Simulation summary

According to r2SCAN, SrAlB2O6 [R-3] has a length of lattice vector a of 4.889 Å, a length of lattice vector c of 15.73 Å, a crystal density of 3.554 g/cc, an average nearest-neighbor distance ⟨dNN⟩ of 1.544 Å, a shortest bond length from Sr to its first coordination sphere of 2.657 Å and a distance from strontium to the furthest atom in its first coordination sphere of 2.657 Å.
At the r2SCAN level, Ba5Sr2Ca5 [C2/m] shows a length of lattice vector a of 14.25 Å, a length of lattice vector b of 6.723 Å and a length of lattice vector c of 14.13 Å.
At the r2SCAN level, the v_{Te}[0] defect (site 6 of 8) in Be4CdZn3Te8 [P3m1] (48-atom supercell, referenced to the pure elements) shows a defect formation energy of 1.36 eV.
According to r²SCAN+rVV10, MgGaAlTe2Se2 [C2] (T/K = 300) has a median mean free path of heat-carrying phonons of 86 nm, a median speed of heat-carrying phonons of 1.9 km/s and a κ-weighted median phonon relaxation time of 39 ps.
At the r2SCAN level, Pt7AlGe2(1 0 0) surface [I4/mmm] (4.0 Å thick film) shows an average nearest-neighbor distance ⟨dNN⟩ of 2.506 Å, a film thickness (nucleus to nucleus) of 2.409 Å and a shortest interatomic distance of 2.469 Å.
At the r2SCAN level, Y5Ir4Ge10 [P4/mbm] shows a mean atoms-in-molecules (AIM) basin volume for Y of 15.3 Å³, a mean atoms-in-molecules (AIM) basin volume for Ir of 23.1 Å³ and a mean atoms-in-molecules (AIM) basin volume for Ge of 19.5 Å³.
At the r²SCAN+SOC level, Ba9Ge4O [I4/m] (remark: The undoped crystal's own electrons and holes change the coefficient by 10 μV/K or more up to 10¹⁸ per cm³ at 300 K, up to 10²⁰ at 600 K and up to 10²⁰ at 900 K, and the second set's often at heavier doping and lower temperature too. Those values, of which some even have their sign reversed, hang on the gap, and on giving electrons and holes the same relaxation time. r2SCAN usually makes a gap too narrow. HSE06 gives these bands a gap of 0.39 eV) shows a thermopower S (undoped, a direction, 300 K) of -387 uV/K, a thermopower S (undoped, a direction, 600 K) of -242 uV/K, a thermopower S (undoped, a direction, 900 K) of -190 uV/K, an intrinsic Scc(300 K) of -237 uV/K, an intrinsic Scc(600 K) of -165 uV/K and an intrinsic Scc(900 K) of -106 uV/K.
According to r2SCAN, CdHg4Se2Te3 [R3m] (remark: without LO-TO splitting) has a highest Γ-point phonon frequency of 167 cm⁻¹.
According to r2SCAN, La3Pd2Si2N3 [I4/mmm] has a mean atoms-in-molecules (AIM) basin volume for La of 20.7 Å³, a mean atoms-in-molecules (AIM) basin volume for Pd of 18.6 Å³, a mean atoms-in-molecules (AIM) basin volume for Si of 10.7 Å³ and a mean atoms-in-molecules (AIM) basin volume for N of 16.9 Å³.
At the r2SCAN level, the Pd_{Nb} defect in A15 triniobium tin (substituted fraction x = 1/24) shows a substitution energy E_sub of -0.62 eV.
According to the bands' velocities (r²SCAN, with PBEsol's spin-orbit correction), MgIr8Al7 [P4/mmm] has a ħω_p (r²SCAN) of 4.28 eV.
According to r²SCAN+rVV10, the double perovskite Ca3WO6(10-1)/cubic MgAl2O4(110) interface has a separation work of 2.46 J m⁻², a d_min (film–substrate) of 1.85 Å and an interface dipole (ID) of -0.91 eV.
According to r2SCAN, antifluorite dirhodium phosphide(3 3 1) surface has a work function Φ of 4.68 eV.
According to r2SCAN, BaAgIn5 [P4/mmm] has a resistivity × MFP, worst axis of 18.7 ×10⁻¹⁶ Ω m².
According to HSE12, Ba2HgAsBi(1 0 0) surface [Cmc2_1] (4.8 Å thick film) has a CBM depth below vacuum of 1.56 eV.
At the r²SCAN+rVV10 level, La3PbBiBr2 [P3m1] (no spin) shows a calculated VBM–CBM gap of 0.12 eV.
According to r2SCAN, Cu5Au [Amm2] has a real part of the dielectric function at 633 nm of -12 and an ε2 at 633 nm of 14.
According to HSE06, RaOs2F12 [P-1] has a calculated electronic band gap of a single layer of 3.77 eV.
According to r²SCAN+rVV10, Rb2USnSe4 [P2/m] has an E(VB) − E(VB−1) in the spin channel of the valence-band maximum of 0.19 eV.
According to r2SCAN, Sc6Ni5Ge [Immm] has a dip position in the reflection spectrum of 600 nm and a reflectance at the dip of 33 %.
At the r²SCAN+rVV10 level, the cubic ZnSe2(100)/rhombohedral Ca2PI(10-14) interface shows a separation work of 0.909 J m⁻², a d_min (film–substrate) of 2.29 Å and an interface dipole (ID) of 1.25 eV.
At the r2SCAN level, NiAs-type beryllium telluride [P6_3/mmc] shows a Fermi-level DOS including spin-orbit effects of 0.12 per eV per atom.
According to r2SCAN, In2SnS5 [P1] (on the lattice of In2SnSe5) has a softest optical mode frequency at q = 0 (negative if unstable) of 41.24 cm⁻¹.
According to r2SCAN, Mg8IrIn2 [Immm] has a density of states at the Fermi energy of 0.30 per eV per atom.